compound, space group, method, volume of the conventional unit cell [Å³], number of atoms in the cell
Li2PdH4, I4/mmm, PBEsol, 127.1, 14